DFT results

Ag6MnO2 (space group P-3m1) | r2SCAN+rVV10 | ΔHf: -0.65 eV/atom
NbTi4N5 (space group I4/m) | isotropic Eliashberg theory in r2SCAN | isotropic Eliashberg Tc: 13.7 K
Sr3Rh2Ge7 (space group Cmmm) | DFT-r2SCAN | σ_abs/V for a small spherical nanoparticle in water at λ = 400–700 nm: 21 μm²/μm³ | σ_abs/V for a small spherical nanoparticle in water at λ = 700–1350 nm: 5.4 μm²/μm³
Pt3Co2Mn (space group Cmmm) | DFT-r2SCAN | cell volume per atom: 13.9 Å³/atom
lithium metaborate (space group I-42d) | r2SCAN+rVV10 | ΔHf: -2.60 eV/atom; vs measured: LiBO2 (P21/c): formation enthalpy -1032.2 kJ/mol (298.15 K)
SnTm2Te (space group R-3m), temperature: 300 | r2SCAN+rVV10 | τ_4ph⁻¹/τ_tot⁻¹ for heat-carrying modes (r2SCAN-BTE, T = 300 K): 11.0 % | phonon mean free path at which the normalized cumulative κL reaches 0.5 (BTE with r2SCAN, T = 300 K): 32.8 nm | ΔκL/κL from natural to isotopically pure composition (r2SCAN+vdW, 300 K): 1.35 %
ReBrCl6 (space group C2/c) | r2SCAN+rVV10 | formation energy relative to the convex hull: 47 meV per atom | E_coh per atom: 2.83 eV/atom | calculated density: 3.75 g/cm^3 | heat of formation with spin-orbit effects included: -0.658 eV/atom
BaPdS2O8 (space group C2/m), substitutional N on the O site, Wyckoff site 8j, x = 0.0, y = 0.26, z = 0.31, optimal growth conditions for forming the defect | r2SCAN with HSE06 band edges | formation energy with the Fermi level at midgap: 3.28 eV
CdSbSe2Cl (space group Pnma) | r2SCAN+rVV10, without spin-orbit coupling, averaged at 300 K, over all directions | avg. mh*: 2.227 m₀
a-Lu0.6Si0.4O1.7/4H-SiC insulator-semiconductor interface | r2SCAN with hybrid band edges (remark: a learned potential made the glass; this method failed a lab check: barrier for electrons) | conduction band discontinuity ΔEc (positive if higher in Lu0.6Si0.4O1.7): 1.35 eV
CoRbBr2F (space group P21/m) | r2SCAN+U+rVV10 | NN Co–F separation: 1.91 Å | NN Co–Br separation: 2.58 Å | NN Rb–F separation: 2.65 Å
Zn6PdTi5 (space group Immm) | DFT-r2SCAN | ΔHf: -0.27 eV/atom
Ca4PtSn3 (space group P4/mmm) | DFT-PBEsol | magnetization M: 0.00 Bohr magnetons per atom
Cu2SrO2 (space group I41/amd), ε_biax = +1% in the (001) plane | DFT-r2SCAN | lowest ω_opt(Γ) (< 0 if imaginary): 59.38 cm^-1 | direction-averaged lattice contribution to the thermal conductivity at 300 K: 2.408 W/m-K | lattice thermal conductivity κ⊥ (normal to c) at 300 K: 2.243 W/m-K | phonon thermal conductivity along the c-axis at 300 K: 2.738 W/m-K | mean κ_lat of the monoisotopic crystal at T = 300 K: 2.421 W/m-K
2H-niobium disulphide, ε_biax = +1.2% in the (0001) plane | GFN1-xTB (tight binding) (remark: doubtful: it relaxed to a cell whose proportions differ from the given one's by over 8%) | lowest ω_opt(Γ) (< 0 if imaginary): -35.64 cm^-1
Y3ZrN4 (space group Cmmm) | DFT-r2SCAN | √⟨v_F²⟩: 9.20 10⁵ m/s | ωp,a: 4.90 eV | ħω_p,b: 4.67 eV | plasma frequency along the c axis: 5.02 eV